Calculated properties

With r²SCAN+rVV10, we obtain for FeCl2 (space group P-6m2, No. 187) a volume of the conventional unit cell (Z = 1) of 63.96 Å³.
With r²SCAN+rVV10, we obtain for InHg2CuSe4 (space group I-4, No. 82) a volume of the conventional unit cell of 424.3 Å³ and a number of atoms in the cell of 16.
Calculations on Pt3BrCl5 (space group C2/m, No. 12) with r²SCAN+rVV10 yield a volume of the conventional unit cell of 863.3 Å³, a number of formula units Z of 4 and a volume per atom of 23.98 Å³.
With MS-PBEl, we obtain for Cd3SbI3 (space group Pm) a volume of the conventional unit cell (Z = 1) of 304.9 Å³ and a volume per atom of 43.55 Å³.
Calculations on Ti4AlN3 (space group P63/mmc, No. 194) with GGA-PBEsol yield a volume of the conventional unit cell (16 atoms) of 176.8 Å³.
With r²SCAN, we obtain for Tm3B49C7 (space group P1) a volume of the conventional unit cell of 446.6 Å³ and a number of atoms in the cell of 59.
Calculations on V2OS3 (space group P21/m, No. 11) with r²SCAN yield a volume of the conventional unit cell of 213.1 Å³, a number of formula units Z of 2 and a volume per atom of 17.76 Å³.
With r²SCAN+rVV10, we obtain for HgAg2SiTe3Se (space group Cm, No. 8) a volume of the conventional unit cell (16 atoms) of 468.8 Å³.